DFT results

compound & space group & theory & remark & net moment per formula unit [μB] \\
\hline
cubic Tb4CoCd & F-43m & r2SCAN & 4f moments left out & 0.00 \\
D023-ZrGa3 & I4/mmm & PBE & - & 0.00 \\
rhombohedral Ba3Cd2As2S2 & R-3m & r2SCAN+rVV10 & - & 0.00 \\
trigonal Po2Te3 & P3121 & PBEsol & - & 0.00 \\
orthorhombic SnS & Ama2 & rev-vdW-DF2 & - & 0.00 \\
orthorhombic Ho2ReIrB4 & Pmn21 & PBE & 4f moments left out & 0.00 \\
monoclinic Hg2CdO2 & C2/m & r2SCAN & - & 0.00 \\
triclinic Ba3MoB2O9 & P1 & PBE & - & 0.00 \\
thiospinel CuV2S4 & - & r2SCAN & - & 3.00 \\
cubic Sr4TiTa3O12 & Im-3m & r2SCANh & - & 0.00 \\
monoclinic Na3Ti2Si2O8(PO4) & Cc & HSE06 & - & 0.00 \\
CsInH4 & I41/amd & r2SCAN & - & 0.00 \\
tetragonal Rh6CoCuGa8 & I4/mmm & PBEsol & another spin order may be lower & 0.53 \\
trigonal TiPt2SeTe5 & P3m1 & HSE06 & another spin order may be lower & 0.51 \\
tetragonal Pd4Ni3Ga & I4/mmm & r2SCAN & another spin order may be lower & 2.97 \\
tetragonal WTi5Al2 & P-4m2 & HSEsol & another spin order may be lower & 5.02 \\